Crystal; Space group; System; Method; Remark; Result
rhombohedral CdGaPS; R3m; substitutional C impurity at the P site; r²SCAN with HSE06 band edges; -; "transition level above valence band (0/-1) 0.06 eV; transition level below conduction band (0/-1) 2.07 eV"
rhombohedral Rb2InBiI6; R-3; (11-20) plane strained biaxially by -1.2%; r2SCAN; -; lowest optical phonon at the zone centre (negative if imaginary) 18.66 cm⁻¹
orthorhombic ordered HgTe0.75Se0.25; Pmn2_1; -; r²SCAN+SOC; The undoped crystal's own electrons and holes change the coefficient by 10 μV/K or more up to 10¹⁹ per cm³ at 300 K, up to 10²⁰ at 600 K and up to 10²⁰ at 900 K, and the second set's often at heavier doping and lower temperature too. Those values, of which some even have their sign reversed, hang on the gap, and on giving electrons and holes the same relaxation time. r2SCAN usually makes a gap too narrow. HSE06 gives these bands no gap; "undoped conductivity over relaxation time (a, 300 K) 0.67 ×10¹⁸ per Ω m s; undoped conductivity over relaxation time (a, 600 K) 1.9 ×10¹⁸ per Ω m s; undoped conductivity over relaxation time (a, 900 K) 3.2 ×10¹⁸ per Ω m s; undoped conductivity over relaxation time (b, 300 K) 0.63 ×10¹⁸ per Ω m s; undoped conductivity over relaxation time (b, 600 K) 1.8 ×10¹⁸ per Ω m s; undoped conductivity over relaxation time (b, 900 K) 3.2 ×10¹⁸ per Ω m s"
orthorhombic RbAgMgSe2; Cmme; -; r²SCAN+rVV10; -; "shear modulus 9.6 GPa; Young's modulus 25.4 GPa; Poisson ratio 0.32; density 4.47 g/cm³; hydrostatic bulk modulus 23.4 GPa; universal anisotropy index 0.60"
TaNbCo3Cu; R3m; +1.5% biaxial strain in the (0001) plane; PBEsol; -; "density of states within about 0.2 eV of the Fermi level 1.160 states/eV per atom; energy relative to the unstrained cell 7.695 meV/atom; mean in-plane stress, positive in tension 6.500 GPa"
TeO2; C2/c; Sn on Te's site; r²SCAN+rVV10 with HSE06 band edges; further charges may be stable; emission width at 300 K (electron capture at charge 0) 0.67 eV
orthorhombic MnGa2MoO8; Cmmm; -; r²SCAN+U; -; bulk modulus 202 GPa
cubic RuTeSe; P2_13; neutral Se monovacancy, Se-rich conditions; r²SCAN+rVV10; -; defect formation energy 3.68 eV